Compound & Symmetry & Case & Method & Remark & Result & measured \\
\hline
tetragonal Ru$_{5}$Al$_{4}$Ge & P4/mmm, tetragonal & - & r2SCAN & - & bulk elastic modulus 223 GPa & - \\
Hf4RhAg & P4/mmm & - & r2SCAN & - & volume-normalised absorption cross-section of a small spherical particle in water over 400–700 nm 13 μm²/μm³; volume-normalised absorption cross-section of a small spherical particle in water over 700–1350 nm 5.6 μm²/μm³ & - \\
tetragonal Ce$_{3}$Cr$_{2}$N$_{6}$ & I4/mmm, tetragonal & - & HSE06 & - & calculated smallest valence-to-conduction band separation at the same k-point 0.33 eV & - \\
a-Al$_{25}$Hf$_{12.5}$O$_{62.5}$ (at.%) & - & point defect Cl$_\text{O}$ & HSE06 & this method missed its lab check; a learned potential made the glass; only 2 of 6 sites gave a value & σ[ε$_{vert}$(0→+1) − E$_{VBM}$] over sites 0.64 eV; σ[ε$_{vert}$(0→-1) − E$_{VBM}$] over sites 0.28 eV; σ[ε$_{vert}$(-1→0) − E$_{VBM}$] over sites 0.42 eV & - \\
3R-MoS$_{2}$ & - & - & r²SCAN+rVV10 & - & density ρ 4.92 g/cm³; formation energy ΔE$_{cp}$ relative to the most competing phases -257 meV atom⁻¹; E$_{coh}$ per atom 5.02 eV per atom & density = 5.0098 g/cm³ (3R, single crystal); MoS2 (P63/mmc): cohesive energy = 5.18 eV per atom \\
cubic La$_{4}$AsS$_{3}$ & Pm-3m, cubic & - & r²SCAN+rVV10 & - & shear modulus 45.6 GPa; Young's modulus (Y) 116 GPa; ν 0.27; density ρ 5.73 g/cm³; bulk modulus of elasticity 82.9 GPa; universal anisotropy index A^U 1.7 & - \\
P42/mnm TaO2(110) on P-4m2 InGaAs2(100) [zincblende (110)] & - & - & r²SCAN+rVV10 & this method failed a lab check: work of separation & W$_{sep}$ 0.86 J/m2 & - \\
orthorhombic SbPO$_{4}$ & Cmcm, orthorhombic & - & HSE06 & - & calculated smallest valence-to-conduction band separation at the same k-point 5.17 eV; calculated electronic band gap E$_{g}$ with SOC included 4.96 eV; calculated direct band gap with SOC 5.07 eV & - \\
YInW2N6 & Pbca & - & r2SCAN & - & density ρ 7.56 g/cm³; formation energy ΔE$_{cp}$ relative to the most competing phases 45 meV atom⁻¹; E$_{coh}$ per atom 5.85 eV per atom & - \\
MnPd6Au2 & P-1 & - & r2SCAN & - & abs(m$_{spin}$) on Mn (SOC) 4.26 Bohr magnetons & - \\
LaY5Ag6 & Cmmm & - & r2SCAN & - & electronic density of states at the Fermi level N(E$_{F}$) 0.62 per eV per atom & - \\
YbHg (111)/BaMg$_{2}$As$_{2}$ (0001) junction & - & - & r²SCAN+rVV10 & this method failed a lab check: work of separation & W$_{sep}$ 1.08 J/m2 & - \\
hexagonal Zr$_{4}$C$_{2}$SbS & P-6m2, hexagonal & - & r2SCAN & - & heat of formation -1.2 eV per atom & - \\
CsKPdCl6 & P312 & - & r²SCAN+rVV10 & - & electron DOS effective mass 14 m0; conduction band effective density of states N$_{c}$ at 300 K 1.3e+21 cm⁻³; energy separation between the two lowest conduction bands 0.00 eV; hole mass 18 m0; valence-band density-of-states effective mass 15 m0; valence-band effective DOS at 300 K 1.4e+21 cm⁻³ & - \\
rhombohedral Ti$_{2}$CoNiSi$_{2}$ & R3m, rhombohedral & +3% biaxial strain in the (0001) plane & r²SCAN+rVV10 & doubtful: the average over energy may be far from the value at the Fermi level itself, and can even change the other way & density of states N(E) averaged over approximately E$_{F}$ ± 0.2 eV 0.740 states/eV per atom & - \\
orthorhombic Sc$_{5}$TeSe$_{4}$ & Immm, orthorhombic & - & r2SCAN & - & C$_{11}$ 136 GPa; C$_{12}$ 25.0 GPa; C$_{13}$ 86.5 GPa; C$_{22}$ 194 GPa; C$_{23}$ 26.4 GPa; C$_{33}$ 137 GPa & - \\
tetragonal YSc$_{2}$Al$_{9}$ & P4/mmm, tetragonal & - & r2SCAN & - & electronic density of states at the Fermi level N(E$_{F}$) 0.29 per eV per atom & - \\
Cs2Na3I5 & C2/m & - & r²SCAN+rVV10 & - & cesium electric field gradient (V$_{zz}$) -1.71 ×10²¹ V/m²; η$_{Q}$(Cs) 0.06; Cs quadrupolar coupling constant C$_{Q}$ (absolute value) 0.142 MHz; highest-frequency Cs NQR line 0.030 MHz & - \\
orthorhombic MnFe$_{3}$Co & Imm2, orthorhombic & (100) slab, 3.6 Å film & HSE06 & doubtful: it includes the strain energy of another functional's geometry & specific surface energy 1.3 J/m2 & - \\
SrMgCo2F8 & P2/m & - & r²SCAN+U & - & Mg quadrupolar coupling constant C$_{Q}$ (absolute value) 5.30 MHz; highest-frequency Mg NQR line 1.56 MHz; cobalt electric field gradient (V$_{zz}$) 7.90 ×10²¹ V/m²; η$_{Q}$(Co) 0.85; Co quadrupolar coupling constant C$_{Q}$ (absolute value) 80.2 MHz; highest-frequency Co NQR line 15.8 MHz & - \\
triclinic Pd$_{7}$In$_{2}$Ga$_{2}$ & P-1, triclinic & - & r2SCAN & - & Ga quadrupolar coupling constant C$_{Q}$ (absolute value) 10.9 MHz; highest-frequency Ga NQR line 6.15 MHz & - \\
La2Ga3Ge4 & Cmce & - & r2SCAN & - & Fermi-level DOS projected onto La 5d orbitals (per eV per La atom) 0.29; Fermi-level DOS projected onto La 4f orbitals (per eV per La atom) 0.074; Fermi-level DOS projected onto Ga 4s orbitals (per eV per Ga atom) 0.091; Fermi-level DOS projected onto Ga 4p orbitals (per eV per Ga atom) 0.10; Fermi-level DOS projected onto Ge 4s orbitals (per eV per Ge atom) 0.034; Fermi-level DOS projected onto Ge 4p orbitals (per eV per Ge atom) 0.18 & - \\
NaPuF5 & P-1 & - & r²SCAN shifted to the HSE06 gap & - & long-wavelength refractive index 1.56; optical dielectric constant 2.44; refractive index n (λ = 589 nm) 1.58; long-wavelength birefringence 0.043; birefringence at 589 nm 0.043; Abbe no. 46 & - \\
PH4At & P4/nmm & - & r²SCAN+rVV10 & - & energy separation ΔE to the next valence band 0.00 eV & - \\